TiNbGe (Ima2) was studied in PBEsol+DMFT, where its largest persistent d-electron local moment in the paramagnet equals 0.119 Bohr magnetons, its largest instantaneous d-shell moment m$_{inst}$ equals 1.751 Bohr magnetons and its ratio of the quasiparticle effective mass to the band mass equals 1.145.
Within PBEsol+DMFT, NiPd4In (Cmmm) (at 3 GPa) is found to have a largest persistent d-electron local moment in the paramagnet of 0.739 Bohr magnetons and a largest instantaneous d-shell moment m$_{inst}$ of 1.051 Bohr magnetons.
Within PBEsol+DMFT, La2Pd2Au3 (C2/m) (+0.75% biaxial strain in the (010) plane) is found to have a largest persistent d-electron local moment in the paramagnet of 0.000 Bohr magnetons, a largest instantaneous d-shell moment m$_{inst}$ of 0.690 Bohr magnetons and a ratio of the quasiparticle effective mass to the band mass of 1.005.
Within PBEsol+DMFT, MnNi6In (P4/mmm) is found to have a largest persistent d-electron local moment in the paramagnet of 3.407 Bohr magnetons and a largest instantaneous d-shell moment m$_{inst}$ of 3.601 Bohr magnetons.